Computed values

With r2SCAN, we obtain for RbRhTeO₆ [No. 149] an E_hull of 50 meV atom⁻¹, a cohesive energy per atom of 3.95 eV atom⁻¹, a density of 4.59 g/cm^3 and a spin-orbit-corrected formation energy per atom of -1.109 eV atom⁻¹. With r2SCAN, we obtain for BaCuP [No. 187] an E_hull of 0.0 meV atom⁻¹, a cohesive energy per atom of 3.99 eV atom⁻¹ and a density of 5.53 g/cm^3. Calculations on K₃AuBi₂ [No. 15] with r2SCAN+rVV10 yield an E_hull of 45 meV atom⁻¹, a cohesive energy per atom of 2.39 eV atom⁻¹, a density of 5.71 g/cm^3 and a spin-orbit-corrected formation energy per atom of -0.424 eV atom⁻¹. Calculations on SbSeF [P3m1] with r2SCAN+rVV10 yield an E_hull of 105 meV atom⁻¹, a cohesive energy per atom of 3.30 eV atom⁻¹, a density of 5.75 g/cm^3 and a spin-orbit-corrected formation energy per atom of -1.160 eV atom⁻¹. Calculations on La4PtN2Te2 [C2/m] with r2SCAN+rVV10 yield an E_hull of 65 meV atom⁻¹, a cohesive energy per atom of 5.86 eV atom⁻¹, a density of 7.20 g/cm^3 and a spin-orbit-corrected formation energy per atom of -1.654 eV atom⁻¹. With r2SCAN, we obtain for phospham (PN₂H) [No. 19] an E_hull of 0.0 meV atom⁻¹, a cohesive energy per atom of 4.30 eV atom⁻¹ and a density of 2.57 g/cm^3. With r2SCAN+U, we obtain for KNaCuP₂O₇ [No. 14] an E_hull of 0.0 meV atom⁻¹ and a density of 3.02 g/cm^3. Calculations on CrSbI6 [C2] with r2SCAN+U+rVV10 yield an E_hull of 19 meV atom⁻¹, a density of 5.08 g/cm^3 and a spin-orbit-corrected formation energy per atom of -0.434 eV atom⁻¹.